TiRuAl (space group Cmcm) was studied in PBEsol, where its cell volume per atom equals 14.9 A^3/atom.

Within r2SCAN, Nb<sub>2</sub>Ir<sub>9</sub>Cu (space group P4/mmm) is found to have a L* (CIELAB colour) of 83, an a* of 1, a color parameter b* of -3 and a colour coordinate C* (CIELAB) of 4.

A Si substitutional on C in Mg<sub>2</sub>C<sub>3</sub> (magnesium sesquicarbide) (space group C2/m) (site 2a at 0 0 0) was studied in r2SCAN with HSE06 band edges, where its (0/-1) CTL above the VBM equals 1.70 eV, its (0/-1) CTL below the CBM equals 0.60 eV, its (-1/-2) CTL above the VBM equals 2.10 eV and its (-1/-2) CTL below the CBM equals 0.20 eV.

Within r2SCAN, NbGe (space group P2<sub>1</sub>2<sub>1</sub>2<sub>1</sub>) is found to have a product of resistivity and electron mean free path along the least favourable axis of 44.9 ×10⁻¹⁶ Ω m².

Within r2SCAN, MgHf (space group Pmmn) is found to have a hafnium 5d density of states at the Fermi energy per eV per hafnium atom of 0.77.

Ti<sub>2</sub>Sn<sub>3</sub>O<sub>10</sub> (space group Cmm2) (at 600 K) was studied in r2SCAN, where its phonon frequency at 50% of cumulative κ<sub>lat</sub> (grain size 100 nm) equals 108 cm⁻¹ and its phonon frequency at 90% of cumulative κ<sub>lat</sub> (grain size 100 nm) equals 284 cm⁻¹.

Within r2SCAN, PuHO (space group P4/nmm) is found to have an effective mass of conduction electrons within the a–b plane of 3.2 m_e and a c-axis electron effective mass of 1.8 m_e.

Within r2SCAN, Ag<sub>4</sub>MnGe<sub>2</sub>S<sub>7</sub> (space group Cc) is found to have an electron m* at 5° relative to [101] of 0.22 m_e, a m<sub>e</sub>* at 24° from c of 0.28 m_e and a m<sub>e</sub>*[010] of 0.30 m_e.

A (10-11)-oriented surface of MgRh<sub>2</sub>Bi<sub>4</sub> (space group R-3m) (7.7 Å film) was studied in PBEsol, where its surface energy σ equals 0.73 J m-2.

Ge<sub>3</sub>Te<sub>2</sub>Se (space group P3m1) was studied in r2SCAN and r2SCAN+rVV10, where its largest linear electro-optic coefficient equals 39.0 pm/V, its maximum electro-optic figure of merit n³r equals 7426 pm/V and its largest electro-optic n³r normalised to the permittivity along the field equals 86.1 pm/V.

Ti<sub>3</sub>Pt<sub>4</sub>Sb<sub>4</sub> (space group I-42m) (at 600 K) was studied in r2SCAN, where its median phonon mean free path for heat conduction equals 66 nm, its median group velocity of heat-carrying phonons equals 2.2 km/s and its median lifetime of heat-carrying phonons equals 26 ps.

Within HSE06, Ca<sub>3</sub>BiP (space group R-3c) is found to have a theoretical VBM–CBM gap of 1.08 eV.

Bi<sub>6</sub>Zn<sub>3</sub>Fe<sub>4</sub>O<sub>24</sub> (space group P-1) was studied in HSE06, where its largest magnitude of the magnetisation integrated over one Fe-centred atomic sphere equals 3.95 μB and its largest magnitude of the magnetisation integrated over one O-centred atomic sphere equals 0.14 μB.

Within PBEsol, TiSi<sub>2</sub>C<sub>3</sub> (space group P6<sub>3</sub>mc) is found to have a bulk elastic modulus of 199 GPa.

ZnCoFe<sub>4</sub>O<sub>8</sub> (space group R3m) was studied in r2SCAN+U, where its m* of holes parallel to the (001) plane equals 1.8 m_e and its effective hole mass along the crystallographic c axis equals 1.9 m_e.

Within r2SCAN+U, Y<sub>2</sub>Be<sub>2</sub>FeSi<sub>2</sub>O<sub>10</sub> (space group P2<sub>1</sub>/c) is found to have a bulk elastic modulus of 158 GPa.

Mg<sub>2</sub>TiIn<sub>4</sub> (space group Cmmm) was studied in r2SCAN, where its cell volume per atom equals 22.0 A^3/atom.

HoIrIn (space group P-62m) was studied in r2SCAN, where its hyperbolic spectral bandwidth Δ(ħω) equals 0.00 eV and its mean imaginary dielectric constant ε₂ due to interband transitions at wavelengths of 800 to 2500 nm equals 45.

Within r2SCAN+U, fergusonite cerium niobate is found to have an electric field gradient V<sub>zz</sub> at Nb of -10.7 ×10²¹ V/m², an asymmetry parameter of the electric field gradient at Nb of 0.27, a Nb quadrupolar coupling constant C<sub>Q</sub> (absolute value) of 82.9 MHz and a highest-frequency Nb NQR line of 13.7 MHz.

Rh2Sn3Pb (space group Fmm2) was studied in rev-vdW-DF2, where its theoretical VBM–CBM gap equals 0.00 eV.

D03 Ta<sub>3</sub>W was studied in PBEsol + spin-orbit coupling, where its unscreened plasma frequency equals 8.3 eV, its RMS Fermi speed equals 0.66 ×10⁶ m/s, its logarithmic average phonon frequency ω<sub>log</sub> equals 14 meV, its coupling-weighted RMS phonon energy equals 16 meV, its electron-phonon coupling constant λ times mean square phonon energy equals 150 meV² and its energy below which phonons contribute 50% of the EPC constant λ equals 16 meV.

Within r2SCAN+U, Mn<sub>2</sub>WO<sub>5</sub> (space group P2<sub>1</sub>/c) is found to have a theoretical E<sub>g</sub>^dir of 2.29 eV.

Ta<sub>6</sub>MoFe (space group I4/mmm) was studied in r2SCAN + spin-orbit coupling, where its magnetocrystalline anisotropy constant equals 0.28 MJ/m³.

NaSrCrO<sub>4</sub> (space group P2<sub>1</sub>/m) was studied in r2SCAN+U, where its total magnetic moment per atom equals 0.14 μB per atom.

Within r2SCAN, Nb<sub>4</sub>Co<sub>5</sub>Bi<sub>5</sub> (space group I-4) (at 600 K) is found to have a frequency below which phonons contribute 50% of κ<sub>L</sub> of 44 cm⁻¹ and a frequency below which phonons contribute 90% of κ<sub>L</sub> of 99 cm⁻¹.

Within PET-OMat-S (machine-learned potential), Mn<sub>3</sub>N (space group P6<sub>3</sub>22) (remark: not the ground state; without LO-TO splitting) is found to have an ω<sub>max</sub>(Γ) of 576 cm⁻¹.

Within r2SCAN+rVV10, EuAtBr (space group Pnma) is found to have a depth of the other spin channel's band edge below the valence band maximum of 2.05 eV and a CBM offset between the two spin channels of 0.45 eV.

Within r2SCAN, Zr<sub>2</sub>VIr<sub>3</sub> (space group P6<sub>3</sub>/mmc) is found to have an electric field gradient V<sub>zz</sub> at Zr of 1.82 ×10²¹ V/m², an asymmetry parameter of the electric field gradient at Zr of 0.00, a Zr quadrupolar coupling constant C<sub>Q</sub> (absolute value) of 7.74 MHz, a highest-frequency Zr NQR line of 2.32 MHz, an electric field gradient V<sub>zz</sub> at V of -4.42 ×10²¹ V/m² and an asymmetry parameter of the electric field gradient at V of 0.00.

Within r2SCAN+rVV10, MgAl<sub>2</sub>Te<sub>4</sub> (space group R-3m) is found to have an E above hull of 32 meV per atom, an atomization energy per atom of 3.42 eV/atom, a D<sub>calc</sub> of 4.51 g/cm³ and a heat of formation with spin-orbit effects included of -0.646 eV/atom.

Interstitial O in In6MoO12 (space group R-3) (in the growth that favours it most) was studied in r2SCAN with HSE06 band edges, where its energy of formation for net charge +3 with the electron chemical potential at the VBM equals -1.09 eV, its energy of formation for net charge +2 with the electron chemical potential at the VBM equals 0.01 eV, its energy of formation for net charge +1 with the electron chemical potential at the VBM equals 1.05 eV, its energy of formation for net charge 0 with the electron chemical potential at the VBM equals 2.72 eV and its energy of formation for net charge -1 with the electron chemical potential at the VBM equals 5.26 eV.

La<sub>2</sub>Pt<sub>4</sub>P<sub>3</sub> (space group I-4m2) was studied in r2SCAN, where its 400–700 nm absorption cross section per volume of a sphere in water in the small-particle limit equals 13 μm²/μm³ and its 700–1350 nm absorption cross section per volume of a sphere in water in the small-particle limit equals 4.8 μm²/μm³.

A (110)-oriented surface of Ag<sub>7</sub>Cu<sub>3</sub> (space group P4/mmm) (4.0 Å film) was studied in HSE06, where its density of states within about 0.2 eV of the Fermi energy equals 0.247 states/eV per atom.